crystal  space group  theory  result
Cs3Ce2AgSe6  C2/m  r2SCAN+rVV10 shifted to the HSE06 gap  n (λ = 589 nm, E at 4° to a) 1.84; refractive index n$_b$ at 589 nm 1.97; refractive index approximately perpendicular to (001) at a wavelength of 589 nm 2.49
trigonal CsCaInBr$_6$  P312  r2SCAN+rVV10 shifted to the HSE06 gap  n$_o$(589 nm) 1.77; RI at 589 nm (along c) 1.76
CuAu-I-type GaSb$_{0.5}$As$_{0.5}$  -  r2SCAN+rVV10 shifted to the HSE06 gap  n$_o$(589 nm) 4.42; RI at 589 nm (along c) 4.38